[DFT (r2SCAN)] YMnBe in P63/mmc: volumetric mass density = 4.40 g/cc, energy relative to competing phases = 184 meV atom⁻¹, cohesive energy = 3.67 eV per atom, N(EF) = 0.64 per eV per atom